Simulation summary

formula; symmetry; theory; result
Cl6CuEuRb2; I4/mmm, No. 139; r²SCAN+rVV10; "nearest neighbours (Cu–Cl) 2.37 Å; nearest neighbours (Eu–Cl) 2.71 Å; nearest neighbours (Rb–Cl) 3.59 Å"
Ca2FeNi3P4; P-4m2, No. 115; DFT-r2SCAN; "nearest neighbours (Ni–P) 2.25 Å; nearest neighbours (Fe–P) 2.34 Å; nearest neighbours (Ca–P) 3.01 Å"